With DFT-r2SCAN, we obtain for VBaTeO6 (space group P-31c) (at 600 K) a lattice thermal conductivity within one 100 nm grain (a) of 2.2 W/(m K), a lattice thermal conductivity within one 100 nm grain (b) of 2.2 W/(m K) and a lattice thermal conductivity within one 100 nm grain (c) of 1.1 W/(m K).